Simulation summary

According to DFT-r2SCAN, Co2NiCu (R-3m) has a plasma energy ħω_p of 7.01 eV, a root-mean-square Fermi velocity of 4.98 ×10⁵ m/s, a product of electrical resistivity ρ and carrier mean free path λ of 6.39 ×10⁻¹⁶ Ω m², a smallest principal plasma frequency of 6.06 eV, a plasma frequency along the direction where it is highest of 7.44 eV and a resistivity × MFP along the best axis of 5.37 ×10⁻¹⁶ Ω m².